Ti₂VCN₂ (I4/mmm, No. 139) by DFT-PBE → conventional cell volume 113.6 Å³, number of formula units Z 2
In₄P₃Te (Pm3̄m, No. 221) by DFT (r2SCAN) → conventional cell volume (8 atoms) 184.6 Å³
CoGa₄Al (I4/mcm, No. 140) by DFT (r2SCAN) → conventional cell volume 368.2 Å³, number of formula units Z 4
TaMo₂Te₅I (Pmmn, No. 59) by r2SCAN+rVV10 → conventional cell volume (36 atoms) 946.4 Å³
Ag₂PAsO₆ (P1̄, No. 2) by DFT-PBEsol → conventional cell volume 240.3 Å³, number of formula units Z 2
Ni₄GeSi₃ (P2₁, No. 4) by DFT-PBE → conventional cell volume 191.6 Å³, number of formula units Z 2
Y₂Pt₆Si (C2/m, No. 12) by DFT (r2SCAN) → conventional cell volume 317.9 Å³, number of formula units Z 2
MoCr₄ (I4/m, No. 87) by r2SCAN+rVV10 → conventional cell volume (10 atoms) 121.8 Å³
Zn2CoF6 (Cmmm) by r2SCAN+U → conventional cell volume (Z = 4) 417.2 Å³
delta-Pd₂Al₃ by DFT-PBEsol → conventional cell volume 78.87 Å³, number of atoms in the cell 5
diiron boride (I4/mcm, No. 140) by DFT-PBEsol → conventional cell volume (Z = 4) 103.3 Å³
Rb₃NaS₂ (Ibam, No. 72) by r2SCAN+rVV10 → conventional cell volume (24 atoms) 771.8 Å³
WSiC₂ (P6₃mc, No. 186) by PET-OMat-S (machine-learned potential) → conventional cell volume 93.75 Å³, number of atoms in the cell 8
TiZrO (P3m1, No. 156) by hybrid DFT (HSE06) → conventional cell volume 41.80 Å³, number of atoms in the cell 3, volume per atom 13.93 Å³
CuAuSeS₃ (P2₁/m, No. 11) by DFT (r2SCAN) → conventional cell volume 244.0 Å³, number of atoms in the cell 12
AgCu2GaTe4 (I-42m) by r2SCAN+rVV10 → conventional cell volume 433.3 Å³, number of formula units Z 2, volume per atom 27.08 Å³
CaLa₂YRh (P4/mmm, No. 123) by DFT (r2SCAN) → conventional cell volume 179.2 Å³, number of atoms in the cell 5, volume per atom 35.84 Å³
VTaO4 (I41md) by PET-OMat-S (machine-learned potential) → conventional cell volume 276.9 Å³, number of atoms in the cell 24
CaYRh₄ (F4̄3m, No. 216) by DFT-PBEsol → conventional cell volume (Z = 4) 412.5 Å³
Co₄InGe₃ (R3, No. 146) by MACE-MPA-0 (machine-learned potential) → conventional cell volume (hexagonal axes) 319.9 Å³, number of atoms in the cell 24, volume per atom 13.33 Å³
LaAl2N3 (P-3m1) by DFT-PBE → conventional cell volume (6 atoms) 69.47 Å³
Ni₂AuAg (Fm3̄m, No. 225) by AM05 → conventional cell volume (Z = 4) 215.5 Å³
W₂Mo₂SeTe₇ (Pm, No. 6) by rVV10 → conventional cell volume (12 atoms) 315.1 Å³
antiperovskite La₃AlC by PET-MAD-S 1.6 (machine-learned potential) → conventional cell volume (5 atoms) 138.6 Å³
La₅Ir₁₉P₁₂ (P6̄2m, No. 189) by DFT (r2SCAN) → conventional cell volume (36 atoms) 569.5 Å³
HfZrB4 (P6/mmm) by DFT-PBEsol → conventional cell volume 59.42 Å³, number of formula units Z 1
Ru₅AuGa₆ (Immm, No. 71) by DFT-PBEsol → conventional cell volume (24 atoms) 328.7 Å³
Nb₈Ag (I4/mmm, No. 139) by DFT-PBEsol → conventional cell volume 315.0 Å³, number of formula units Z 2
Rb₃Ca₂VMo₂O₁₂ (C2/c, No. 15) by DFT (r2SCAN) → conventional cell volume (Z = 4) 1499 Å³
Ba₂TlBi (Amm2, No. 38) by DFT (r2SCAN) → conventional cell volume 333.4 Å³, number of formula units Z 2
ZrPt₂Se₆ (P3̄m1, No. 164) by PBE+D3(BJ) → conventional cell volume (Z = 1) 192.8 Å³, volume per atom 21.42 Å³
Sc2Zn3Ge (Fmmm) by DFT-PBEsol → conventional cell volume (48 atoms) 800.4 Å³